Calculated properties

With spin-polarised G0W0 from r2SCAN, we obtain for calcite-type VBO3 (start: r²SCAN) an energy of the lowest unoccupied d state above the CBM (G0W0 from r2SCAN) of 0.00 eV.